compound & symmetry & system & method & result \\
\hline
rock salt calcium telluride & Fm$\bar{3}$m, No. 225 & temperature: 300 & DFT-r2SCAN & phonon thermal conductivity κ$_{ph}$ in the direction where it is highest, from the Boltzmann equation with r2SCAN at 300 K 10.03 W/mK; isotope-pure κ$_{ph}$ at T = 300 K, averaged over directions (BTE, r2SCAN) 10.43 W/mK; four-phonon (4ph) share of scattering among the phonons responsible for heat transport at 300 K from the Peierls–Boltzmann equation in r2SCAN 13.2 %; cutoff MFP giving half of the total lattice thermal conductivity at 300 K by the BTE with the r2SCAN meta-GGA 49.1 nm; lattice thermal conductivity along the a axis at 300 K from the Boltzmann transport equation with r2SCAN 10.03 W/mK; phonon thermal conductivity along b at 300 K from r²SCAN Boltzmann transport calculations 10.03 W/mK \\
Al6TeO12 & P-1 & - & DFT-r2SCAN & phonon thermal conductivity κ$_{ph}$ in the direction where it is highest, from the Boltzmann equation with r2SCAN at 300 K 21.16 W/mK \\
ordered Mg$_{0.75}$Cd$_{0.25}$Se & P$\bar{4}$3m, No. 215 & - & r2SCAN+rVV10 & phonon thermal conductivity κ$_{ph}$ in the direction where it is highest, from the Boltzmann equation with r2SCAN at 300 K 8.50 W/mK \\
Lu2Si2O7 & C2/m & - & DFT-r2SCAN & phonon thermal conductivity κ$_{ph}$ in the direction where it is highest, from the Boltzmann equation with r2SCAN at 300 K 11.28 W/mK; relative increase in r²SCAN κ$_{lat}$ at T = 300 K on removing phonon-isotope scattering 0.14 % \\
2H-WTe2 & P63/mmc & temperature: 300 & r2SCAN+D4 & phonon thermal conductivity κ$_{ph}$ in the direction where it is highest, from the Boltzmann equation with r2SCAN at 300 K 23.92 W/mK; isotope-pure κ$_{ph}$ at T = 300 K, averaged over directions (BTE, r2SCAN) 16.88 W/mK; four-phonon (4ph) share of scattering among the phonons responsible for heat transport at 300 K from the Peierls–Boltzmann equation in r2SCAN 3.6 %; cutoff MFP giving half of the total lattice thermal conductivity at 300 K by the BTE with the r2SCAN meta-GGA 112.0 nm; lattice thermal conductivity along the a axis at 300 K from the Boltzmann transport equation with r2SCAN 23.92 W/mK; phonon thermal conductivity along b at 300 K from r²SCAN Boltzmann transport calculations 23.92 W/mK \\